[r²SCAN+rVV10] amorphous Si₁₂.₅Al₁₁.₁Ti₈.₇P₂.₄O₆₅.₂ (remark: a learned potential made the glass): mean Born charge of Al = 2.90 e, mean Born charge of O = -1.85 e, mean Born charge of P = 4.03 e, mean Born charge of Si = 3.45 e, mean Born charge of Ti = 4.12 e
[r²SCAN+rVV10] amorphous Hf₂₀.₅Al₁₉.₇O₃₈.₃N₂₁.₅ (remark: a learned potential made the glass): mean Born charge of Al = 2.89 e, mean Born charge of Hf = 4.68 e, mean Born charge of N = -2.86 e, mean Born charge of O = -2.38 e
[r²SCAN+rVV10] amorphous In92Mg8 oxide (remark: a learned potential made the glass): mean Born charge of In = 3.24 e, mean Born charge of Mg = 2.09 e, mean Born charge of O = -2.16 e
[r²SCAN+rVV10] amorphous In78Al13Mg9 oxide (remark: a learned potential made the glass): mean Born charge of Al = 2.79 e, mean Born charge of In = 3.22 e, mean Born charge of Mg = 2.05 e, mean Born charge of O = -2.10 e
[r²SCAN+rVV10] amorphous Ga₂₆.₈Zn₁₆.₅O₅₆.₇ (remark: a learned potential made the glass): mean Born charge of Ga = 2.87 e, mean Born charge of O = -1.97 e, mean Born charge of Zn = 2.11 e
[r²SCAN+rVV10] amorphous Hf₁₆.₅Si₁₄.₉Ta₁.₇O₆₆.₉ (remark: a learned potential made the glass): mean Born charge of Hf = 4.65 e, mean Born charge of O = -2.07 e, mean Born charge of Si = 3.53 e, mean Born charge of Ta = 5.21 e
[r²SCAN+rVV10] amorphous Si72Ba19Mg9 oxynitride with 59% N (remark: a learned potential made the glass): mean Born charge of Ba = 2.68 e, mean Born charge of Mg = 1.99 e, mean Born charge of N = -2.31 e, mean Born charge of O = -2.00 e, mean Born charge of Si = 3.06 e
[r²SCAN+rVV10] amorphous Si₃₀.₈B₆.₃O₄₆.₅N₁₆.₄ (remark: a learned potential made the glass): mean Born charge of B = 2.18 e, mean Born charge of N = -2.01 e, mean Born charge of O = -1.71 e, mean Born charge of Si = 3.19 e
[r²SCAN+rVV10] amorphous Si₂₄.₁B₁₄.₈O₄₂.₈N₁₈.₃ (remark: a learned potential made the glass; the cells have voids): mean Born charge of B = 2.14 e, mean Born charge of N = -1.99 e, mean Born charge of O = -1.70 e, mean Born charge of Si = 3.24 e
[r²SCAN+rVV10] amorphous Si₂₈.₅La₅.₈O₆₅.₇ (remark: a learned potential made the glass): mean Born charge of La = 3.79 e, mean Born charge of O = -1.75 e, mean Born charge of Si = 3.25 e
[r²SCAN+rVV10] amorphous AlBSiBaOx (Al:B:Si:Ba = 45:27:23:5) (remark: a learned potential made the glass; the cells have voids): mean Born charge of Al = 2.71 e, mean Born charge of B = 2.12 e, mean Born charge of Ba = 2.62 e, mean Born charge of O = -1.66 e, mean Born charge of Si = 3.10 e
[r²SCAN+rVV10] amorphous Zn₂₉.₉In₁₁.₅Ga₄.₆O₅₄ (remark: a learned potential made the glass): mean Born charge of Ga = 2.85 e, mean Born charge of In = 3.20 e, mean Born charge of O = -2.09 e, mean Born charge of Zn = 2.10 e